First-principles data

r2SCAN+rVV10 run on GeHfTe3 (Pnma, No. 62) finished: elastic shear modulus = 14 GPa, Young modulus = 35 GPa
r2SCAN run on KRh2As2 (I4/mmm) finished: imaginary part of the interband dielectric function at 3 eV = 9.8, imaginary part of the interband dielectric function at 5 eV = 4.9
rVV10 run on SnTa3 (P4/mmm, No. 123), neutral point defect Ta_Sn, 32-atom host supercell, Ta-rich regime (remark: doubtful: it includes the strain energy of another functional's geometry) finished: ΔE_f = 0.20 eV
r2SCAN run on quartz-type germanium dioxide finished: maximum e_33 over all directions = 0.25 C m⁻², maximum d_33 over all directions = 6.5 pC/N, maximum piezoelectric strain constant in shear = 13.5 pC/N, hydrostatic d coefficient magnitude = 0.0 pC/N, longitudinal g_max = 116 mV m/N, highest electromechanical coupling constant K² (thickness mode) = 1.9 %
r2SCAN with HSE06 band edges run on KNbS2 (P63/mmc, No. 194), point defect Se_S, growth conditions giving the lowest defect formation energy finished: defect formation enthalpy with the Fermi energy at midgap = 0.62 eV
HSE03 run on Ga2MgPtSr(100) surface (Imm2, No. 44), 8.7 Å thick film finished: workfunction = 3.59 eV
r2SCAN run on Lu7O12Y (I212121, No. 24) finished: rms vibrational amplitude of O in the a direction at 298 K = 0.072 Å, root mean square displacement (RMSD) of O along the crystallographic b axis at 298 K = 0.072 Å, 298 K rms displacement ⟨u_c²⟩^(1/2) of oxygen atoms = 0.072 Å
r2SCAN run on GdMoO5 (P21/c, No. 14) finished: slope of E_g versus pressure = 27.1 meV/GPa, theoretical volumetric deformation potential of the energy gap = -1.82 eV, theoretical change in the smallest direct energy gap per unit volumetric strain = -3.00 eV, logarithmic volume derivative of the magnetic moment = 0.01, inverse volume compressibility = 67.1 GPa
r2SCAN+rVV10 run on KRbSSiTe2 (C2/m, No. 12) finished: E above hull = 17 meV/atom, atomisation energy per atom = 3.40 eV atom⁻¹, theoretical density = 3.44 g cm⁻³, formation energy per atom including spin-orbit coupling = -0.955 eV atom⁻¹
r2SCAN run on CaRh3GaSn (P-6m2) finished: electronic DOS at the Fermi energy = 0.53 per eV per atom
r2SCAN run on Bi2BrNdO4 (P4/mmm, No. 123), T/K = 300 finished: frequency ω at which the normalized cumulative κ_L reaches 50% = 55 1/cm, frequency ω at which the normalized cumulative κ_L reaches 90% = 257 1/cm
r2SCAN run on AlB2N3 (P63mc, No. 186), -1.5% (0001) biaxial strain finished: minimum optical phonon frequency ω_min at the Γ point (imaginary modes negative) = 126.2 1/cm, average lattice thermal conductivity at 300 K = 133.8 W/m·K, in-plane (⊥ c) lattice thermal conductivity at 300 K = 160.1 W/m·K, lattice thermal conductivity κ_L along c at 300 K = 81.18 W/m·K, directionally averaged lattice thermal conductivity at 300 K without isotope scattering = 144.5 W/m·K
PBEsol run on Sc4AuCu2Cd (R-3m) finished: DOS within ~0.4 eV of E_F = 0.884 states/eV per atom
r2SCAN+rVV10 run on MnTeY3 (P21/m, No. 11) finished: Y 4d PDOS at E_F (states/eV/Y atom) = 0.85, Mn 3d PDOS at E_F (states/eV/Mn atom) = 0.44, Te 5s PDOS at E_F (states/eV/Te atom) = 0.013, Te 5p PDOS at E_F (states/eV/Te atom) = 0.074
r2SCAN run on W3Ru3Pt2 (Pmmm) finished: perceptual lightness L* = 84, redness (a*) = 1, colour coordinate b* = 2, metric chroma C*_ab = 2
r2SCAN with spin–orbit coupling run on CaSSeSn (Pmm2, No. 25) (remark: The undoped crystal's own electrons and holes change the coefficient by 10 μV/K or more up to 10¹⁸ per cm³ at 300 K, up to 10¹⁹ at 600 K and up to 10¹⁹ at 900 K, and the second set's often at heavier doping and lower temperature too. Those values hang on the gap, and on giving electrons and holes the same relaxation time. r2SCAN usually makes a gap too narrow. HSE06 gives these bands a gap of 0.13 eV) finished: thermopower of the undoped material at 300 K assuming DOS-proportional scattering = 68 μV K⁻¹, thermopower of the undoped material at 600 K assuming DOS-proportional scattering = 45 μV K⁻¹, thermopower of the undoped material at 900 K assuming DOS-proportional scattering = 41 μV K⁻¹
r2SCAN run on NiPtSn (P21/m, No. 11) finished: total spin magnetic moment with spin-orbit coupling = 0.10 μB per formula unit
HSE06 with spin–orbit coupling run on CsMo3Se3 (P63/m, No. 176) finished: σ_a/τ (undoped, 300 K) = 0.0058 ×10¹⁸ per Ω m s, σ_a/τ (undoped, 600 K) = 0.012 ×10¹⁸ per Ω m s, σ_a/τ (undoped, 900 K) = 0.020 ×10¹⁸ per Ω m s, intrinsic c-axis conductivity per unit relaxation time (σ_c/τ) at T = 300 K = 180 ×10¹⁸ per Ω m s, intrinsic c-axis conductivity per unit relaxation time (σ_c/τ) at T = 600 K = 210 ×10¹⁸ per Ω m s, intrinsic c-axis conductivity per unit relaxation time (σ_c/τ) at T = 900 K = 220 ×10¹⁸ per Ω m s
r2SCAN run on Al3Ga5GeO14(001) surface (Cm, No. 8) finished: E_surf = 1.62 J m-2
r2SCAN run on Ge2IrLa2 (C2/m, No. 12) (remark: metallic, and in good metals electrons carry most of the heat) finished: bulk modulus divided by modulus of rigidity = 2.56, v_l = 3.78 km/s, transverse elastic wave velocity v_t = 1.92 km/s, average sound velocity = 2.15 km/s, T_D = 222 K, κ_L,min = 0.51 W/m·K
r2SCAN run on Zr6RuO (P-1) finished: elastic shear modulus = 65.3 GPa, Young modulus = 167 GPa, Poisson ratio = 0.28, theoretical density = 7.19 g cm⁻³, inverse volume compressibility = 128 GPa, A^U = 0.32
r2SCAN+rVV10 with HSE06 band edges run on Co(10-10) contact to 1L-GaSe (remark: this method failed a lab check: a barrier's change between two contacts, against spectra) finished: electron barrier height = 0.759 eV, hole barrier height = 2.229 eV
r2SCAN run on SbTmZr (I4/mmm, No. 139) finished: inverse volume compressibility = 84.0 GPa
HSE06 run on B2V3 (P4/mbm, No. 127), point defect Y_V (12-fold site), substitution level 1/18 (remark: doubtful: it includes the strain energy of another functional's geometry) finished: substitution energy E_sub = 5.80 eV